Computed values

| Compound | Space group | Theory | N(E$_F$) [per eV per atom] |
|---|---|---|---|
| Sc2HfFe | Cmcm | DFT (r2SCAN) | 0.83 |